Calculated properties

MS2 run on CsCl-type AuMg finished: volume of the conventional unit cell = 34.67 Å³, number of formula units Z = 1, volume per atom = 17.33 Å³
DFT-r2SCAN run on rhombohedral RhCu6 (R-3m) finished: volume of the conventional unit cell (hexagonal axes) = 250.5 Å³, number of formula units Z = 3
DFT-PBEsol run on triclinic Li2CaMgBrCl5 (P1) finished: volume of the conventional unit cell = 217.8 Å³, number of formula units Z = 1
r2SCAN+rVV10 run on monoclinic CrHfNSe2 (P2_1/m) finished: volume of the conventional unit cell (40 atoms) = 699.6 Å³